At the DFT-r2SCAN level, TaV2Ru in F-43m shows a site-projected magnetic moment of Ru of 0.21 μB. When MnFe2O4 (Fd-3m) is measured, the ordered moment is 4.6 μB (spinel, for Mn, 4.2 K, tetrahedral A-site average, about 81% Mn, rest Fe, neutron diffraction) and the ordered moment is 4.6 μB (spinel, powder, for Fe, 4.2 K, mean over octahedral B site, mostly Fe, some Mn, neutron diffraction). At the r²SCAN+U level, spinel Mn ferrite in Fd-3m shows a site-projected magnetic moment of Mn of -3.93 μB, a site-projected magnetic moment of Fe of 3.99 μB and a site-projected magnetic moment of O of 0.26 μB. At the DFT-r2SCAN level, Rb4Pa3UO12 in Im-3m shows a site-projected magnetic moment of U of 0.91 μB. According to DFT-r2SCAN, MnNiPtIn in F-43m has a site-projected magnetic moment of Mn of 4.03 μB, a site-projected magnetic moment of Ni of 0.49 μB and a site-projected magnetic moment of Pt of 0.19 μB. At the DFT-r2SCAN level, Hf2Fe7 in C2/m shows a site-projected magnetic moment of Hf of -0.46 μB. At the DFT-r2SCAN level, Ta2Co3Rh3 in Pmmm shows a site-projected magnetic moment of Ta of -0.25 μB. According to DFT-r2SCAN, double perovskite strontium iron molybdate in I4/m has a site-projected magnetic moment of Fe of 3.73 μB and a site-projected magnetic moment of Mo of -0.29 μB. According to r²SCAN+U, CdCrPuO6 in P-31c has a site-projected magnetic moment of Cr of 2.27 μB, a site-projected magnetic moment of Pu of 1.63 μB and a site-projected magnetic moment of O of -0.11 μB. At the DFT-r2SCAN level, LaNi4Pd in Cmmm shows a site-projected magnetic moment of La of -0.08 μB and a site-projected magnetic moment of Pd of 0.11 μB. According to DFT-r2SCAN, Na4MnIn3Se8 in R-3m has a site-projected magnetic moment of Mn of 4.08 μB. According to DFT-r2SCAN, FeCoRh4Ga2 in P4/mmm has a site-projected magnetic moment of Fe of 3.39 μB, a site-projected magnetic moment of Co of 2.04 μB and a site-projected magnetic moment of Rh of 0.50 μB. At the DFT-r2SCAN level, LaFe2Ga in Pmma shows a site-projected magnetic moment of La of -0.19 μB and a site-projected magnetic moment of Ga of -0.09 μB. At the DFT-r2SCAN level, Co2MnS4 in P4122 shows a site-projected magnetic moment of Mn of 3.43 μB. At the r²SCAN+rVV10 level, Cs2PuSe3 in C2/c shows a site-projected magnetic moment of Pu of 4.09 μB. At the r²SCAN+U level, RbTl2PuF6 in P21/c shows a site-projected magnetic moment of Pu of 4.38 μB. According to r²SCAN+U, Rb2CoPdCl6 in R-3m has a site-projected magnetic moment of Co of 2.54 μB, a site-projected magnetic moment of Pd of -1.17 μB and a site-projected magnetic moment of Cl of -0.06 μB.